First-principles data

According to r2SCAN+rVV10, Ca$_{4}$Li$_{3}$CsBr$_{12}$ (Im$\bar{3}$, cubic) has a theoretical band gap of 5.23 eV.